Computed values

YPd4 (I4/m) by DFT (r2SCAN) → shear elastic modulus 40.0 GPa, E 109 GPa, Poisson's coefficient ν 0.37, crystallographic density Dx 10.1 g/cc, hydrostatic bulk modulus 139 GPa, universal anisotropy factor AU 1.3
Co3NiAs4 (Pm) by DFT (r2SCAN) → shear elastic modulus 76.5 GPa, E 196 GPa, Poisson's coefficient ν 0.28, crystallographic density Dx 8.21 g/cc, hydrostatic bulk modulus 150 GPa, universal anisotropy factor AU 0.30
ScRu5Ga4 (P4/mmm) by DFT (r2SCAN) → shear elastic modulus 88.7 GPa, E 232 GPa, Poisson's coefficient ν 0.31, crystallographic density Dx 9.79 g/cc, hydrostatic bulk modulus 202 GPa, universal anisotropy factor AU 0.12
MgZr5Ru4 (P4/mmm) by DFT (r2SCAN) → shear elastic modulus 68.6 GPa, E 176 GPa, Poisson's coefficient ν 0.28, crystallographic density Dx 8.09 g/cc, hydrostatic bulk modulus 127 GPa
La3PtAl3Ge2 (P-62m) by DFT (r2SCAN) → shear elastic modulus 21.4 GPa, E 58.7 GPa, Poisson's coefficient ν 0.37, crystallographic density Dx 6.80 g/cc, hydrostatic bulk modulus 74.6 GPa, universal anisotropy factor AU 44
BaAg4Zn2 (I4/mmm) by DFT (r2SCAN) → shear elastic modulus 18.2 GPa, E 49.9 GPa, Poisson's coefficient ν 0.37, crystallographic density Dx 8.18 g/cc, hydrostatic bulk modulus 64.7 GPa, universal anisotropy factor AU 1.1
Nb3VB7 (Cmcm) by DFT (r2SCAN) → shear elastic modulus 215 GPa, E 515 GPa, Poisson's coefficient ν 0.20, crystallographic density Dx 6.56 g/cc, hydrostatic bulk modulus 283 GPa, universal anisotropy factor AU 0.07
Mg2PdSn (P4/mmm) by DFT (r2SCAN) → shear elastic modulus 17.2 GPa, E 47.6 GPa, Poisson's coefficient ν 0.38, crystallographic density Dx 5.86 g/cc, hydrostatic bulk modulus 63.9 GPa, universal anisotropy factor AU 0.81
Hf6Tl2O (Fm-3m) by DFT (r2SCAN) → shear elastic modulus 50.8 GPa, E 135 GPa
ZrCuAgAl (F-43m) by DFT (r2SCAN) → shear elastic modulus 35.8 GPa, E 98.5 GPa, Poisson's coefficient ν 0.38, crystallographic density Dx 7.28 g/cc, hydrostatic bulk modulus 132 GPa, universal anisotropy factor AU 1.8
strontium orthogermanate (Sr2GeO4) (Fddd) by DFT (r2SCAN) → shear elastic modulus 31.2 GPa, E 83.5 GPa, Poisson's coefficient ν 0.34, crystallographic density Dx 4.61 g/cc, hydrostatic bulk modulus 85.2 GPa, universal anisotropy factor AU 1.5
YMgCo2 (Pmma) by DFT (PBEsol) → shear elastic modulus 41 GPa, E 105 GPa